Ru(0001) with a top layer of Rh$_3$Pd (temp. 115 °C, pressure 2000 Pa); our DFT code (PBE); minimum energy change for swapping with a second-layer atom 0.43 eV; activation energy of the reaction between O and H atoms 1.29 eV; energy barrier for the OH + H reaction 0.87 eV; log10 of the time to clean the surface in seconds 2.11
Pt(111) at +1% strain; RPBE; minimum energy change for swapping with a second-layer atom 0.00 eV; deviation of OH above the scaling line 0.24 eV; electrode potential for dissolution 1.18 V
Os$_3$Au/Os(0001) under −1.5% strain at 70 °C and 10000 Pa; VASP (RPBE); minimum energy change for swapping with a second-layer atom 2.26 eV; activation energy of the reaction between O and H atoms 1.44 eV; energy barrier for the OH + H reaction 1.06 eV; log10 of the time to clean the surface in seconds 6.93